[r²SCAN] CaLa4Si3O13 [P6_3]: energy above the ground-state hull = 0.0 meV per atom, crystal binding energy relative to isolated atoms = 6.84 eV per atom, crystal density = 5.12 g/cm³
[r²SCAN] Ir2S3 [Pbcn]: energy above the ground-state hull = 0.0 meV per atom, crystal binding energy relative to isolated atoms = 5.13 eV per atom, crystal density = 10.1 g/cm³, energy of formation including the spin-orbit interaction = -0.500 eV per atom; vs lab value: cohesive energy 5.06 eV per atom, density 10.2 g/cm³ (orthorhombic, 298 K), formation enthalpy -56 kcal/mol (298 K)
[r2SCAN+rVV10] C12H19Cl2N3OPd [P-1]: energy above the ground-state hull = 192 meV per atom, crystal binding energy relative to isolated atoms = 4.45 eV per atom, crystal density = 1.78 g/cm³
[r2SCAN+rVV10] FrCuNpSe3 [Cmcm]: energy above the ground-state hull = 0.0 meV per atom, crystal density = 7.13 g/cm³, energy of formation including the spin-orbit interaction = -1.358 eV per atom
[r²SCAN] LiEuW2O8 [P2/c]: energy above the ground-state hull = 0.0 meV per atom, crystal binding energy relative to isolated atoms = 6.13 eV per atom, crystal density = 7.24 g/cm³, energy of formation including the spin-orbit interaction = -2.588 eV per atom
[r²SCAN] Ca2AsN3 [Cmce]: energy above the ground-state hull = 0.0 meV per atom, crystal binding energy relative to isolated atoms = 4.37 eV per atom, crystal density = 3.97 g/cm³
[r2SCAN+rVV10] C10H11BrO [P21]: energy above the ground-state hull = 142 meV per atom, crystal binding energy relative to isolated atoms = 4.81 eV per atom, crystal density = 1.74 g/cm³
[r²SCAN] RbCrPuO6 [P2_1]: energy above the ground-state hull = 21 meV per atom, crystal binding energy relative to isolated atoms = 5.14 eV per atom, crystal density = 4.72 g/cm³, energy of formation including the spin-orbit interaction = -2.433 eV per atom